Computed values

| Compound | Space group | Theory | Result |
|---|---|---|---|
| ScPtCuGa | F-43m | r²SCAN | cell volume V 246.0 Å³; number of atoms in the cell 16 |
| Co3Ga2B2 | Cmmm | PBEsol | cell volume V 135.2 Å³; number of formula units Z 2 |